Simulation summary

Compound & Symmetry & Functional & Result \\
\hline
BeTe & F-43m & r²SCAN+rVV10 & cell volume V 179.1 Å³; number of atoms in the cell 8; volume per atom 22.39 Å³ \\
CsKAu3As2 & P-3m1 & r²SCAN+rVV10 & cell volume (Z = 2) 446.7 Å³ \\
Ag$_6$Ca$_5$La & Cmmm, No. 65 & DFT (r2SCAN) & unit-cell volume (24 atoms) 611.3 Å³; volume per atom 25.47 Å³ \\
B$_2$In$_3$N$_8$Sc$_3$ & P3m1, No. 156 & MACE-MPA-0 (machine-learned potential) & volume of the conventional unit cell 210.9 Å³; number of formula units Z 1 \\
Mo$_2$TaW$_3$ & Cmm2, No. 35 & DFT (PBEsol) & unit-cell volume 189.9 Å³; number of atoms in the cell 12; volume per atom 15.83 Å³ \\
FePt$_2$ & I4/mmm, No. 139 & MACE-MPA-0 (machine-learned potential) & cell volume V (Z = 2) 87.58 Å³ \\
half-Heusler NbFeBi & F-43m & DFT (r2SCAN) & unit cell volume 221.0 Å³; number of formula units Z 4 \\
Br$_6$LaLiTl$_2$ & P2$_1$/c, No. 14 & r²SCAN+rVV10 & unit cell volume (20 atoms) 639.6 Å³; volume per atom 31.98 Å³ \\